crystal, case, theory, median heat-carrier speed in the least thermally conductive direction [km/s], "median τ_ph (heat carriers, lowest-κ direction) [ps]"
beta-TeO2, at 300 K, r2SCAN+rVV10, 1.2, 19